Calculated properties

We ran AM05 on HfTiMnNi [P4mm] and found that its unit-cell volume is 56.39 Å³, its number of atoms in the cell is 4 and its volume per atom is 14.10 Å³. We ran DFT (PBE) on monoclinic W2MoTa2HfC6 [Pm, monoclinic] and found that its unit-cell volume (Z = 1) is 131.4 Å³ and its volume per atom is 10.95 Å³. When orthorhombic Ir2Ta [Cmcm, orthorhombic] is calculated with DFT (PBEsol), the unit-cell volume (Z = 4) is 181.4 Å³. When β-Y2Si2O7 is calculated with PET-MAD-S 1.6 (machine-learned potential), the unit-cell volume (22 atoms) is 286.9 Å³. When orthorhombic AgLuSrSe3 [Cmcm, orthorhombic] is calculated with DFT-LDA, the unit-cell volume is 556.6 Å³, the number of formula units Z is 4 and the volume per atom is 23.19 Å³. When tetragonal Ca2HFBr2 [P-4m2, tetragonal] is calculated with r2SCAN meta-GGA, the unit-cell volume is 122.8 Å³, the number of formula units Z is 1 and the volume per atom is 20.46 Å³. When monoclinic TaF3Br [C2/m, monoclinic] is calculated with r²SCAN+D3(BJ), the unit-cell volume is 391.4 Å³ and the number of formula units Z is 4. We ran r2SCAN meta-GGA on 9R-RuBaO3 [R-3m, rhombohedral] and found that its unit-cell volume (hexagonal axes, Z = 9) is 621.5 Å³. We ran r²SCAN+U on CaCuMg30O32 [P4/mmm] and found that its unit-cell volume is 604.8 Å³ and its number of formula units Z is 1. When tetragonal GaPt2Mg [P4/mmm, tetragonal] is calculated with PET-OMat-S (machine-learned potential), the unit-cell volume (4 atoms) is 61.47 Å³. We ran HSE06 hybrid DFT on tetragonal Sn2Ru2ZrHf [P-4m2, tetragonal] and found that its unit-cell volume is 125.8 Å³, its number of formula units Z is 1 and its volume per atom is 20.96 Å³. We ran rev-vdW-DF2 on orthorhombic SnTe [Pnma, orthorhombic] and found that its unit-cell volume is 256.8 Å³ and its number of atoms in the cell is 8. When LiLa2O3H [Immm] is calculated with PET-OMat-S (machine-learned potential), the unit-cell volume is 175.5 Å³ and the number of atoms in the cell is 14. When InGaSb2 [P3m1] is calculated with DFT (PBEsol), the unit-cell volume is 125.5 Å³ and the number of formula units Z is 1. We ran DFT-LDA on monoclinic NiRuSi4 [C2/m, monoclinic] and found that its unit-cell volume (24 atoms) is 324.0 Å³. When tetragonal W8Ta [I4/mmm, tetragonal] is calculated with DFT (PBEsol), the unit-cell volume is 285.2 Å³, the number of formula units Z is 2 and the volume per atom is 15.84 Å³. When monoclinic Ni9Ca2O13 [Cm, monoclinic] is calculated with r2SCAN meta-GGA, the unit-cell volume is 461.3 Å³, the number of atoms in the cell is 48 and the volume per atom is 9.610 Å³. When HgMgSeTe [R3m] is calculated with PBE+D3, the unit-cell volume (hexagonal axes) is 298.0 Å³ and the number of formula units Z is 3. We ran r2SCAN meta-GGA on BiRuF6 [R-3] and found that its unit-cell volume (hexagonal axes) is 362.4 Å³ and its number of formula units Z is 3. We ran DFT (PBE) on monoclinic NbCuO2S [Cc, monoclinic] and found that its unit-cell volume (20 atoms) is 281.4 Å³. We ran r2SCAN meta-GGA on trigonal Al6AgNiPt2 [P3m1, trigonal] and found that its unit-cell volume (10 atoms) is 157.0 Å³. We ran SevenNet-l3i5 (machine-learned potential) on orthorhombic Al4MoNb [F222, orthorhombic] and found that its unit-cell volume (Z = 4) is 379.3 Å³ and its volume per atom is 15.80 Å³. We ran DFT (PBEsol) on tetragonal BeMgSi2As4 [I-4, tetragonal] and found that its unit-cell volume is 337.3 Å³ and its number of atoms in the cell is 16. When orthorhombic MoP [Cmcm, orthorhombic] is calculated with PET-MAD-S 1.6 (machine-learned potential), the unit-cell volume (8 atoms) is 110.5 Å³. When monoclinic MoNbS2Se2 [Pm, monoclinic] is calculated with rev-vdW-DF2, the unit-cell volume is 241.1 Å³, the number of formula units Z is 2 and the volume per atom is 20.09 Å³. When tetragonal In2B3N3P2 [I-4m2, tetragonal] is calculated with DFT (PBEsol), the unit-cell volume (20 atoms) is 253.2 Å³ and the volume per atom is 12.66 Å³. When trigonal Pt2BaRa7Te2 [P3m1, trigonal] is calculated with r²SCAN+rVV10, the unit-cell volume (12 atoms) is 622.0 Å³. We ran SOGGA11 on hexagonal Ga2Cu2ZrY [P-6m2, hexagonal] and found that its unit-cell volume (Z = 1) is 114.9 Å³ and its volume per atom is 19.15 Å³. When orthorhombic InZr4Lu [Cmmm, orthorhombic] is calculated with DFT (PBEsol), the unit-cell volume (Z = 2) is 272.2 Å³. When NbW4 [Fmmm] is calculated with MACE-MPA-0 (machine-learned potential), the unit-cell volume (Z = 4) is 328.5 Å³. When orthorhombic PtK2P2 [Cmcm, orthorhombic] is calculated with HSE06 hybrid DFT, the unit-cell volume is 539.3 Å³, the number of atoms in the cell is 20 and the volume per atom is 26.96 Å³. We ran r²SCAN+rVV10 on Hg2RhV2S6 [C2/m] and found that its unit-cell volume is 478.3 Å³ and its number of atoms in the cell is 22.